Simulation summary

CrCu3 (I4/mmm) / mBEEF (remark: not the ground state) / total spin moment 4.06 μB/formula unit
Sr2MnRuO6 (P4/mmm) / r²SCAN / total spin moment per formula unit 0.00 μB
Mg2CuO3 (Immm) / BLYP / total spin moment per formula unit 0.00 μB
CaCoIn6 (P4/mmm) / r²SCAN / net moment 0.00 μB per formula unit
Ti3W(PO4)6 (R3) / r²SCAN / total spin moment 0.00 μB per formula unit
Rb2MnSnI6 (R-3) / r2SCAN+U+rVV10 / net magnetic moment per formula unit 0.00 μB
W2CoPtNi2 (P4mm) / HSE (remark: another spin order may be lower) / net moment per formula unit 2.78 μB
Ra2CdNpO6 (Fm-3m) / r2SCAN+U / net moment per formula unit 0.00 μB
EuAuSb (P63/mmc) / RPBE / magnetic moment 7.0 μB/formula unit
Sr2AuBi (Fm-3m) / r²SCAN / total spin moment 0.00 μB per formula unit
PrCrThN3 (Imm2) / r2SCAN+rVV10 (remark: 4f moments left out) / magnetic moment 0.00 μB/formula unit
TlBO3 (R-3c) / GGA-PBE / magnetic moment per formula unit 0.00 μB